{"formula": "tetragonal neptunium(IV) chloride", "sg": "I41/amd, tetragonal", "xc": "r2SCAN+rVV10", "magnetisation [T]": 0.27}
{"formula": "Fe4Pt5", "sg": "I4/mmm", "xc": "r2SCAN", "magnetisation [T]": 1.36, "spin polarisation at Fermi level [%]": -52}